1. HfTi2C3 [Immm]: r2SCAN spin polarization of the current (negative for minority spin) 0.00 %